Simulation summary

Within DFT (r2SCAN), orthorhombic AlCsH4 is found to have an isochoric heat capacity (50 K) of 35.4 J/(mol K), an isochoric heat capacity (100 K) of 52.2 J/(mol K), an isochoric heat capacity (200 K) of 71.4 J/(mol K), an isochoric heat capacity (298 K) of 85.2 J/(mol K), an isochoric heat capacity (600 K) of 114.0 J/(mol K) and an isochoric heat capacity (1000 K) of 132.0 J/(mol K).